DFT (r2SCAN) run on Sr₃Al₂ZrO₉ (No. 164) finished: C11 = 280 GPa, C12 = 101 GPa, C13 = 104 GPa, C33 = 273 GPa, C44 = 79.4 GPa, C14 = -5.1 GPa
DFT (r2SCAN) run on SrCa₂BN₃ (No. 123) finished: C11 = 155 GPa, C12 = 38.0 GPa, C13 = 38.7 GPa, C33 = 191 GPa, C44 = 0.2 GPa, C66 = 56.0 GPa
DFT (r2SCAN) run on GdNiGe2 (Cmcm) finished: C11 = 153 GPa, C12 = 77.4 GPa, C13 = 67.8 GPa, C22 = 177 GPa, C23 = 102 GPa, C33 = 160 GPa
DFT (r2SCAN) run on MnPd₄Au (No. 12) finished: C44 = 46.8 GPa, C55 = 47.2 GPa, C66 = 58.9 GPa, C15 = 21.3 GPa, C25 = -25.7 GPa, C35 = -1.1 GPa
DFT (r2SCAN) run on CuSc₆Se₃S₂ (No. 12) finished: C46 = 16.9 GPa
DFT (r2SCAN) run on TaZn2Al5 (C2/m) (remark: elastically unstable) finished: C46 = -6.6 GPa
r²SCAN+U run on Mg14ZnNiO16 (Pmmm) finished: C11 = 312 GPa, C12 = 101 GPa, C13 = 99.3 GPa, C22 = 312 GPa, C23 = 101 GPa, C33 = 311 GPa
r²SCAN+U run on AgMnO₃ (No. 2) finished: C44 = 34.3 GPa, C55 = 58.0 GPa, C66 = 69.0 GPa, C14 = 2.3 GPa, C15 = -7.2 GPa, C16 = 18.8 GPa